DFT results

According to vdW-DF3-opt2, hexagonal Pd-Ag compound PdAg$_{3}$ (P6$_{3}$/mmc) has a cell volume V of 132.6 Å³ and a number of atoms in the cell of 8.

At the r²SCAN level, tetragonal rubidium lithium indium sulfide (Rb$_{2}$Li$_{3}$InS$_{4}$) (P4$_{2}$/nnm) shows a cell volume V of 470.2 Å³, a number of atoms in the cell of 20 and a volume per atom of 23.51 Å³.

At the r²SCAN level, tetragonal yttrium silicide (YSi$_{3}$) (I4/mmm) shows a cell volume V (32 atoms) of 565.1 Å³ and a volume per atom of 17.66 Å³.

At the PET-OMAD-S (machine-learned potential) level, rhombohedral gallium bismuth arsenide (Ga$_{2}$BiAs) (R3m) shows a cell volume V (hexagonal axes) of 323.9 Å³ and a number of atoms in the cell of 12.